Calculated properties

D022-Mn3Ga [I4/mmm], +2% uniaxial strain along [001], other dimensions held / optB88-vdW / magnetic moment: 0.5 μB/atom; vs lab value: unstrained Mn3Ga (tetragonal D0_22, I4/mmm): saturation moment per atom = 0.25 μB (approximate value)
Nb2Mn21C6 [Fm-3m] / r²SCAN / magnetic moment: 0.4 μB/atom
Ca5ScS6 [P-3m1] / r²SCAN / magnetic moment: 0.0 μB/atom
Cs2InV2F7 [I4/mmm] / r2SCAN+U / magnetic moment: 0.0 μB/atom